1. hexagonal Bi2Ge2Te5: r2SCAN+rVV10 interband ε2 (3 eV) 15, interband ε2 (5 eV) 4.1
2. HfZrIr2 (Cmcm): DFT-r2SCAN interband ε2 (3 eV) 17, interband ε2 (5 eV) 14
3. MgNbPtCu (F-43m): DFT-r2SCAN interband ε2 (3 eV) 9.9, interband ε2 (5 eV) 9.4
4. Ca3Zn4Ga2 (C2/m): DFT-r2SCAN interband ε2 (0.5 eV) 77, interband ε2 (0.75 eV) 49, interband ε2 (1 eV) 38, interband ε2 (1.25 eV) 29, interband ε2 (1.5 eV) 25, interband ε2 (2 eV) 17
5. Y2PtGa3 (Cm): DFT-r2SCAN interband ε2 (3 eV) 14, interband ε2 (5 eV) 8.8
6. MgHf (Pmmn): DFT-r2SCAN interband ε2 (3 eV) 16, interband ε2 (5 eV) 4.3
7. PtPS (P213): DFT-r2SCAN interband ε2 (3 eV) 11, interband ε2 (5 eV) 8.4
8. Mg2Sn (Pnma): DFT-r2SCAN interband ε2 (0.5 eV) 8.2, interband ε2 (0.75 eV) 4.7, interband ε2 (1 eV) 11, interband ε2 (1.25 eV) 18, interband ε2 (1.5 eV) 20, interband ε2 (2 eV) 34
9. Sr3Ga2Si4 (C2/m): DFT-r2SCAN interband ε2 (0.5 eV) 20, interband ε2 (0.75 eV) 10, interband ε2 (1 eV) 13, interband ε2 (1.25 eV) 17, interband ε2 (1.5 eV) 16, interband ε2 (2 eV) 16
10. Sc5CoAu2 (Pbam): DFT-r2SCAN interband ε2 (3 eV) 12, interband ε2 (5 eV) 5.6
11. Ca2ZnGe (P21/m): DFT-r2SCAN interband ε2 (0.5 eV) 7.8, interband ε2 (0.75 eV) 12, interband ε2 (1 eV) 21, interband ε2 (1.25 eV) 28, interband ε2 (1.5 eV) 30, interband ε2 (2 eV) 20
12. TbScGe (I4/mmm): DFT-r2SCAN interband ε2 (0.5 eV) 23, interband ε2 (0.75 eV) 16, interband ε2 (1 eV) 13, interband ε2 (1.25 eV) 13, interband ε2 (1.5 eV) 16, interband ε2 (2 eV) 22
13. B2 WMo: DFT-r2SCAN interband ε2 (0.5 eV) 93, interband ε2 (0.75 eV) 46, interband ε2 (1 eV) 31, interband ε2 (1.25 eV) 23, interband ε2 (1.5 eV) 23, interband ε2 (2 eV) 23
14. LaNiSi2 (Cmmm): DFT-r2SCAN interband ε2 (3 eV) 12, interband ε2 (5 eV) 11
15. Rh2GaAl (Fm-3m): DFT-r2SCAN interband ε2 (0.5 eV) 9.7, interband ε2 (0.75 eV) 19, interband ε2 (1 eV) 20, interband ε2 (1.25 eV) 18, interband ε2 (1.5 eV) 17, interband ε2 (2 eV) 13
16. Y3In3Al2 (Cmcm): DFT-r2SCAN interband ε2 (3 eV) 16, interband ε2 (5 eV) 8.4